First-principles data

[r²SCAN] PtRh3 (space group No. 194): unit cell volume = 113.3 Å³, number of atoms in the cell = 8, volume per atom = 14.17 Å³
[r2SCAN+rVV10] CNb2Se2 (space group No. 166): conventional cell volume (hexagonal axes) = 258.3 Å³, number of atoms in the cell = 15
[GGA-PBEsol] Ga5InNPSb4 (space group No. 25): unit cell volume (12 atoms) = 291.6 Å³
[r²SCAN] Ga2Mo3O12 (space group No. 148): volume of the conventional unit cell (hexagonal axes, Z = 6) = 1676 Å³
[GGA-PBEsol] SrSnSeTe (space group Pmm2): conventional cell volume (Z = 1) = 128.0 Å³, volume per atom = 31.99 Å³
[r2SCAN+U+rVV10] MnMoO4 (space group No. 82): conventional cell volume = 328.1 Å³, number of atoms in the cell = 12, volume per atom = 27.34 Å³
[r²SCAN] NiPt3V12 (space group No. 47): volume of the conventional unit cell (Z = 1) = 215.7 Å³
[HSE] Ir5Ti (space group No. 65): cell volume V = 169.0 Å³, number of formula units Z = 2
[GGA-PBE] B3CsGeO7 (space group No. 33): volume of the unit cell (Z = 4) = 703.7 Å³
[r²SCAN] Be5Cd3Hg3S12Zn (space group No. 157): volume of the conventional unit cell (24 atoms) = 483.0 Å³
[r²SCAN] NiSn2Te2F2 (space group P-4m2): unit-cell volume (7 atoms) = 148.1 Å³, volume per atom = 21.16 Å³
[r2SCAN+D3(BJ)] O3Sb2 (space group No. 227): cell volume V = 1352 Å³, number of atoms in the cell = 80